| compound | symmetry | method | result |
|---|---|---|---|
| monoclinic La6Co2In | No. 12 | r2SCAN | interband imaginary permittivity ε″ at 0.5 eV 74; interband imaginary permittivity ε″ at 0.75 eV 53; interband imaginary permittivity ε″ at 1 eV 46; interband imaginary permittivity ε″ at 1.25 eV 35; interband imaginary permittivity ε″ at 1.5 eV 28; interband imaginary permittivity ε″ at 2 eV 24 |
| orthorhombic YbNiIn2 | No. 63 | r2SCAN | interband imaginary permittivity ε″ at 3 eV 14; interband imaginary permittivity ε″ at 5 eV 6.4 |
| Y4C2Se | R-3m | r²SCAN+rVV10 | interband imaginary permittivity ε″ at 3 eV 7.8; interband imaginary permittivity ε″ at 5 eV 5.9 |
| SrPd3AuIn | P-6m2 | r2SCAN | interband imaginary permittivity ε″ at 0.5 eV 64; interband imaginary permittivity ε″ at 0.75 eV 22; interband imaginary permittivity ε″ at 1 eV 19; interband imaginary permittivity ε″ at 1.25 eV 23; interband imaginary permittivity ε″ at 1.5 eV 21; interband imaginary permittivity ε″ at 2 eV 15 |
| orthorhombic Sr2Co2O5 | No. 46 | r²SCAN+U | interband imaginary permittivity ε″ at 0.5 eV 1.3; interband imaginary permittivity ε″ at 0.75 eV 0.90; interband imaginary permittivity ε″ at 1 eV 1.9; interband imaginary permittivity ε″ at 1.25 eV 2.3; interband imaginary permittivity ε″ at 1.5 eV 1.7; interband imaginary permittivity ε″ at 2 eV 1.7 |
| Zr2PdZn6 | P-3m1 | r2SCAN | interband imaginary permittivity ε″ at 0.5 eV 103; interband imaginary permittivity ε″ at 0.75 eV 79; interband imaginary permittivity ε″ at 1 eV 47; interband imaginary permittivity ε″ at 1.25 eV 30; interband imaginary permittivity ε″ at 1.5 eV 23; interband imaginary permittivity ε″ at 2 eV 16 |
| trigonal Ca2RhC2 | No. 164 | r2SCAN | interband imaginary permittivity ε″ at 0.5 eV 6.2; interband imaginary permittivity ε″ at 0.75 eV 7.2; interband imaginary permittivity ε″ at 1 eV 12; interband imaginary permittivity ε″ at 1.25 eV 7.6; interband imaginary permittivity ε″ at 1.5 eV 5.3; interband imaginary permittivity ε″ at 2 eV 9.8 |
| tetragonal HfCu2Ga2 | No. 129 | r2SCAN | interband imaginary permittivity ε″ at 0.5 eV 55; interband imaginary permittivity ε″ at 0.75 eV 47; interband imaginary permittivity ε″ at 1 eV 33; interband imaginary permittivity ε″ at 1.25 eV 22; interband imaginary permittivity ε″ at 1.5 eV 16; interband imaginary permittivity ε″ at 2 eV 15 |
| Fr5Pt3N3 | P-62m | r²SCAN+rVV10 | interband imaginary permittivity ε″ at 0.5 eV 0.00; interband imaginary permittivity ε″ at 0.75 eV 0.09; interband imaginary permittivity ε″ at 1 eV 2.4; interband imaginary permittivity ε″ at 1.25 eV 1.5; interband imaginary permittivity ε″ at 1.5 eV 1.8; interband imaginary permittivity ε″ at 2 eV 1.7 |
| tetragonal La2YAg5 | No. 139 | r2SCAN | interband imaginary permittivity ε″ at 0.5 eV 63; interband imaginary permittivity ε″ at 0.75 eV 55; interband imaginary permittivity ε″ at 1 eV 32; interband imaginary permittivity ε″ at 1.25 eV 26; interband imaginary permittivity ε″ at 1.5 eV 20; interband imaginary permittivity ε″ at 2 eV 13 |
| Ca2Pt4InSn3 | P-4m2 | r2SCAN | interband imaginary permittivity ε″ at 3 eV 6.6; interband imaginary permittivity ε″ at 5 eV 6.5 |
| LaAu3Al7 | R-3c | r2SCAN | interband imaginary permittivity ε″ at 0.5 eV 24; interband imaginary permittivity ε″ at 0.75 eV 19; interband imaginary permittivity ε″ at 1 eV 29; interband imaginary permittivity ε″ at 1.25 eV 36; interband imaginary permittivity ε″ at 1.5 eV 34; interband imaginary permittivity ε″ at 2 eV 31 |
| trigonal YMgCo2Ge2 | No. 164 | r2SCAN | interband imaginary permittivity ε″ at 3 eV 7.2; interband imaginary permittivity ε″ at 5 eV 8.7 |
| trigonal BiAlTaO6 | No. 149 | r2SCAN | interband imaginary permittivity ε″ at 3 eV 2.6; interband imaginary permittivity ε″ at 5 eV 1.5 |
| orthorhombic SrAg7Al5 | No. 44 | r2SCAN | interband imaginary permittivity ε″ at 3 eV 9.8; interband imaginary permittivity ε″ at 5 eV 4.4 |
| Ni2RhPt | P4/mmm | r2SCAN | interband imaginary permittivity ε″ at 0.5 eV 108; interband imaginary permittivity ε″ at 0.75 eV 62; interband imaginary permittivity ε″ at 1 eV 42; interband imaginary permittivity ε″ at 1.25 eV 39; interband imaginary permittivity ε″ at 1.5 eV 37; interband imaginary permittivity ε″ at 2 eV 25 |
| tetragonal PdCuAg2 | No. 123 | r2SCAN | interband imaginary permittivity ε″ at 3 eV 9.8; interband imaginary permittivity ε″ at 5 eV 4.1 |
| tetragonal CoGaGe | No. 129 | r2SCAN | interband imaginary permittivity ε″ at 3 eV 16; interband imaginary permittivity ε″ at 5 eV 16 |
| tetragonal Ca2PdCu3Ga4 | No. 115 | r2SCAN | interband imaginary permittivity ε″ at 3 eV 4.4; interband imaginary permittivity ε″ at 5 eV 6.0 |
| cubic ScMgRuPt | No. 216 | r2SCAN | interband imaginary permittivity ε″ at 0.5 eV 47; interband imaginary permittivity ε″ at 0.75 eV 13; interband imaginary permittivity ε″ at 1 eV 13; interband imaginary permittivity ε″ at 1.25 eV 23; interband imaginary permittivity ε″ at 1.5 eV 23; interband imaginary permittivity ε″ at 2 eV 12 |
| AgZn2 | C2/m | r2SCAN | interband imaginary permittivity ε″ at 3 eV 13; interband imaginary permittivity ε″ at 5 eV 2.6 |
| tetragonal Mg2Pd9Sb | No. 123 | r2SCAN | interband imaginary permittivity ε″ at 0.5 eV 76; interband imaginary permittivity ε″ at 0.75 eV 55; interband imaginary permittivity ε″ at 1 eV 43; interband imaginary permittivity ε″ at 1.25 eV 35; interband imaginary permittivity ε″ at 1.5 eV 33; interband imaginary permittivity ε″ at 2 eV 23 |
| hexagonal PrZnGa | No. 194 | r2SCAN | interband imaginary permittivity ε″ at 3 eV 13; interband imaginary permittivity ε″ at 5 eV 11 |
| tetragonal LaMg8Ag4 | No. 139 | r2SCAN | interband imaginary permittivity ε″ at 3 eV 8.5; interband imaginary permittivity ε″ at 5 eV 2.8 |